Simulation summary

V2Si4O11 (P-1, triclinic) by r2SCAN+U shifted to the HSE06 gap => 589 nm refractive index along an indicatrix axis inclined at 37° to b 1.68, 589 nm refractive index along an indicatrix axis inclined at 31° to a 1.75, principal index of refraction at λ = 589 nm with vibration direction 18° from c 1.83
Tl2SnS3 (Pnma) by r2SCAN+rVV10 => ΔEf -0.52 eV atom⁻¹